r2SCAN+rVV10 run on MgC2 (P42/mnm) finished: cell volume V (6 atoms) = 75.51 Å³, volume per atom = 12.59 Å³
r2SCAN+rVV10 run on Ag3SbTe3 (R3c) finished: unit cell volume (hexagonal axes) = 1197 Å³, number of atoms in the cell = 42, volume per atom = 28.49 Å³
MACE-MPA-0+D3(BJ) (machine-learned potential) run on AlSnO3 (P-31m) finished: unit cell volume (Z = 2) = 138.9 Å³
r2SCAN+rVV10 run on Ag2HgGeSeS3 (Pc) finished: volume of the unit cell = 374.2 Å³, number of formula units Z = 2, volume per atom = 23.39 Å³